Computed values

Within DFT-r2SCAN, rhombohedral BaZrN2 (R-3m, no. 166) (+0.8% biaxial strain in the (10-10) plane) is found to have an ε_zz (z normal to the (10-10) plane) of -0.426 %.